Simulation summary

RbEu2Ta3O10 in P4/mmm, no. 123
functional: r²SCAN
conventional cell volume: 234.9 Å³
number of atoms in the cell: 16

SnSiO4 in Cmmm
functional: GGA-PBEsol
conventional cell volume: 119.1 Å³
number of atoms in the cell: 12

chalcopyrite MgSiAs2
functional: PW91
conventional cell volume: 391.7 Å³
number of formula units Z: 4

antiperovskite Sm3AlC
functional: r²SCAN
conventional cell volume (5 atoms): 126.0 Å³
volume per atom: 25.19 Å³

Rh4Pt2BeAl6 in R-3m, no. 166
functional: r²SCAN
conventional cell volume (hexagonal axes): 539.8 Å³
number of formula units Z: 3

Cd2SnGeP3As in P1, no. 1
functional: GAM
conventional cell volume (8 atoms): 206.2 Å³

Cs2CdCl4 in I4/mmm
functional: LDA
conventional cell volume: 430.6 Å³
number of atoms in the cell: 14

Sr5Nb2O10 in Pc, no. 7
functional: r²SCAN+rVV10
conventional cell volume (34 atoms): 495.4 Å³